Simulation summary

Ag2Br5Sb [Cm, No. 8]
functional: r2SCAN+rVV10
Ag 4d orbital occupancy per atom: 9.9
silver 4d band centre (filled states only, valence band top at zero): -2.43 eV
Sb 5s orbital occupancy per atom: 1.9
antimony 5s band centre (filled states only, valence band top at zero): -8.41 eV
Sb 5p orbital occupancy per atom: 2.3
Br 4p orbital occupancy per atom: 5.4

In3PSe4Zn [P1, No. 1]
functional: BEEF-vdW
directionally averaged hole effective mass (harmonic mean): 0.292 m0

Cr2F2OSe2Sr2 [I4/mmm, No. 139]
functional: r2SCAN+SOC
anisotropy constant K: 0.27 MJ/m³
magnetic anisotropy energy (MAE): 0.13 meV per magnetic atom

Na2SiO2(OH)2·4H2O [P-1], Pm on Na's site, site 2i at 0.13 0.31 0.16, in the growth that favours it most
functional: r2SCAN+rVV10 with HSE06 band edges
remark: further charges may be stable
ΔEf(q = +2) with the Fermi energy at the VBM: -2.92 eV
ΔEf(q = +1) with the Fermi energy at the VBM: 1.74 eV
ΔEf(q = 0) with the Fermi energy at the VBM: 4.68 eV

P2S6Zr [P42/m, No. 84], (101) surface plane, top layer 2 S, then S
functional: r2SCAN
azimuthally averaged tensile surface stress: 0.3 N/m

In4P6S18 [P21/c, No. 14]
functional: r2SCAN+rVV10
enthalpy of formation: -0.49 eV/atom

Sr2ScZrO6 [C2/m]
functional: r2SCAN
EFG Vzz (Sr): -3.83 ×10²¹ V/m²
EFG asymmetry parameter η at the Sr site: 0.35
magnitude of the Sr quadrupole coupling constant: 28.2 MHz
highest pure quadrupole resonance frequency of strontium: 4.66 MHz
EFG Vzz (Sc): -0.75 ×10²¹ V/m²
EFG asymmetry parameter η at the Sc site: 0.12

CaZn2GaSi [I4mm]
functional: PBEsol
single-crystal elastic constant C33: 157.7 GPa
single-crystal elastic constant C44: 58.57 GPa
νH: 0.217
longitudinal sound velocity vl (polycrystalline): 5.294 km s⁻¹
polycrystalline shear wave velocity: 3.182 km s⁻¹
Debye temperature from elastic constants: 401.4 K

ClGdO4W [C2/m, No. 12], at T = 300 K
functional: r2SCAN
phonon thermal conductivity along the a axis: 1.6 W/(m·K)
LTC along the b-axis: 1.6 W/(m·K)
κL along c: 1.8 W/(m·K)

C5Hf4Nb [R-3m, No. 166]
functional: r2SCAN
computed electronic band gap: 0.00 eV

NbPt3 [Pmmn, No. 59], at T = 600 K
functional: r2SCAN
median mean free path of heat-carrying phonons: 7.8 nm
median group velocity vg of the heat carriers: 2.0 km s⁻¹
median lifetime of heat-carrying phonons: 3.8 ps

HgZnSSe [Pm], (010) surface, 10.1 Å film
functional: LDA
surface ionization energy: 5.88 eV

Y2MoMnO7 [Fd-3m], random alloy
functional: r2SCAN+U
mixing energy: -11.3 meV atom⁻¹
regular-solution interaction parameter: -0.249 eV per shared site
net magnetic spin moment μ_spin: 0.45 μ_B/atom
theoretical density: 5.53 g/cm³
deviation from Vegard's law, (V − V_Vegard)/V_Vegard: 2.6 %

NaO7P2Sc [P21/c, No. 14]
functional: HSE06
computed electronic band gap: 7.14 eV

O6RhSrTe [P312, No. 149], (10-11) surface plane, top layer 2 O, then Rh, from the bulk band edges
functional: r2SCAN
surface ionization energy: 5.53 eV

NiNb6S8 [P-3]
functional: r2SCAN+rVV10
remark: the magnetic order is undecided
magnetic moment: 0.00 μ_B/atom

Al2MgO4 spinel [Fd-3m, No. 227], interstitial H (H_i)
functional: DD-RSH-CAM
trap level Et − Ev (+1/-1): 6.61 eV
trap depth Ec − Et (+1/-1): 2.69 eV

As2Ca2Mn [Ibam, No. 72], at T = 600 K
functional: r2SCAN
lattice thermal conductivity κL: 1.7 W/(m·K)
lattice thermal conductivity without isotope scattering: 1.7 W/(m·K)
lattice thermal conductivity at a grain size of 100 nm: 1.3 W/(m·K)
lattice contribution to the thermal diffusivity: 0.97 mm²/s
volumetric specific heat at constant volume: 1.70 MJ/(m³ K)
heat-capacity-weighted phonon–phonon linewidth in per cent of frequency: 3.6

YAlTeO6 [P-31c], Mg on Al's site
functional: r2SCAN with HSE06 band edges
remark: further charges may be stable
number of unpaired spins in charge state 0: 1
number of unpaired spins in charge state -1: 0.00

chalcopyrite CdSb2Sn
functional: r2SCAN+rVV10
bulk modulus B0: 45 GPa

Al2CaN4Si [Pmn21, No. 31]
functional: r2SCAN
refractive index na (E ∥ a): 2.117
refractive index for light polarized along the b axis: 2.104
refractive index for light polarized along the c axis: 2.091

BaBe4N4Sr [I4/mcm, No. 140]
functional: r2SCAN+rVV10
magnetic moment: 0.00 μ_B/atom

BiCK2O7P [P21/m, No. 11]
functional: r2SCAN
cell volume per atom: 17.1 Å³ per atom

AsAuO4 [I-4, No. 82]
functional: r2SCAN
electron effective mass in the ab plane: 3.0 m0
electron effective mass along [001]: 6.0 m0